Simulation summary

1. Cr3NbO8 (space group P2_1/c): r2SCAN+U unit cell volume 243.8 Å³, number of formula units Z 2
2. Ca6Ni3Pd2Rh (space group Immm): HISS unit cell volume 498.8 Å³, number of atoms in the cell 24, volume per atom 20.78 Å³
3. Ta7AlC8 (space group Fm-3m): r2SCAN volume of the unit cell (64 atoms) 699.5 Å³
4. Zr2O2TeS (space group Imma): MACE-MPA-0+D3(BJ) (machine-learned potential) unit cell volume (Z = 4) 413.5 Å³
5. Sr2BiTaO6 (space group Pmm2): rev-vdW-DF2 unit-cell volume 168.4 Å³, number of atoms in the cell 10
6. Na2Ti3O7 (space group P2_1/m): r2SCAN+D3 conventional cell volume (24 atoms) 285.6 Å³
7. Cs3Rb2CuSb2 (space group R-3m): PBEsol volume of the unit cell (hexagonal axes, 24 atoms) 967.9 Å³, volume per atom 40.33 Å³
8. Ba6GaSb2 (space group P-62m): r2SCAN+rVV10 volume of the unit cell 373.7 Å³, number of formula units Z 1
9. Li2PbGeS4 (space group I-42m): RPBE unit-cell volume 358.2 Å³, number of formula units Z 2
10. HfNb2B4 (space group Immm): r2SCAN cell volume V (Z = 2) 150.5 Å³
11. MnP-type RhGe: r2SCAN unit cell volume (8 atoms) 120.9 Å³
12. Sr8Cd2In2SnSi3 (space group Fmm2): r2SCAN cell volume V 2104 Å³, number of formula units Z 4